First-principles data

1. Rb3Ce2YTe6 in C2/m, #12: hybrid DFT (HSE06) calculated E_g 2.19 eV
2. La3Mg2In3 in Immm, #71: DFT (r2SCAN) worst-axis ρ_0λ 50.1 ×10⁻¹⁶ Ω m²
3. K3NaMo2O8 in C2/c, #15: DFT (r2SCAN) energy above the convex hull 1 meV/atom, cohesive energy 4.96 eV per atom, mass per unit volume 3.22 g/cc
4. Sr2Rh2Al in C2/c, #15: DFT (r2SCAN) volume 23.1 Å^3/atom
5. Ca10InNb5O24 in P1, #1: DFT (r2SCAN) ⟨q_Bader⟩(Ca) 1.60 e, ⟨q_Bader⟩(In) 1.96 e, ⟨q_Bader⟩(Nb) 2.83 e, ⟨q_Bader⟩(O) -1.34 e
6. Ta2Pt2GeSi in Pmc21, #26: DFT (PBEsol) enthalpy of formation -0.63 eV per atom
7. BaLa2RuO7 in P21/c, #14: DFT (r2SCAN) square root of the per-axis mean-square displacement (MSD) of Ba at 0 K 0.038 Å, square root of the per-axis mean-square displacement (MSD) of La at 0 K 0.034 Å, square root of the per-axis mean-square displacement (MSD) of Ru at 0 K 0.031 Å, square root of the per-axis mean-square displacement (MSD) of O at 0 K 0.061 Å
8. Sc5Ni4Ag in P4/mmm, #123: DFT (r2SCAN) plasma frequency ω_p 5.68 eV, root-mean-square Fermi velocity 5.27 ×10⁵ m/s, figure of merit ρ_0λ 8.32 ×10⁻¹⁶ Ω m², lowest free-carrier plasma energy 5.50 eV, largest intraband plasma frequency 5.76 eV, resistivity–mean free path product along the best axis 8.32 ×10⁻¹⁶ Ω m²